## Y2InSn3 [Cmmm]
r2SCAN meta-GGA results
formation energy: -0.62 eV/atom

## Mg3Ir2RhGa3 [P-62m]
DFT (PBEsol) results
formation energy: -0.46 eV/atom

## BaRhNiGa2 [I-4m2]
rVV10 results
formation energy: -0.49 eV/atom

## Ti3MoGa2C2 [P3m1]
r2SCAN meta-GGA results
formation energy: -0.72 eV/atom

## Mg7Sn [P-6m2]
HSE06 hybrid DFT results
remark: doubtful: it includes the strain energy of another functional's geometry
formation energy: -0.04 eV/atom

## Ag4(SO4)Te [P213]
r2SCAN+rVV10 results
formation energy: -0.77 eV/atom

## LaMoN3 [R3c]
r2SCAN meta-GGA results
formation energy: -1.10 eV/atom

## ordered CdS0.25Se0.5Te0.25 [Pmm2]
optB86b-vdW results
remark: doubtful: it includes the strain energy of another functional's geometry
formation energy: -0.53 eV/atom

## U(PO4)F2 [Pmmn]
r2SCAN+rVV10 results
formation energy: -3.11 eV/atom

## Ca4PtAg3 [P4/mmm]
r2SCAN meta-GGA results
formation energy: -0.46 eV/atom

## KLiIrCl6 [P312]
DFT (PBEsol) results
formation energy: -1.16 eV/atom

## Y2NiAl4Si2 [I4/mmm]
r2SCAN meta-GGA results
formation energy: -0.66 eV/atom